LiCdPaS4 (Imma) by r²SCAN+SOC => valence spin splitting 0.00 meV, valence spin splitting coefficient α 0.00 eV Å, conduction spin splitting 0.00 meV, conduction spin splitting coefficient α 0.00 eV Å
BiSbTe2S (No. 160) by HSE06+SOC => undoped Seebeck coefficient (300 K) -33 μV/K, undoped Seebeck coefficient (600 K) -40 μV/K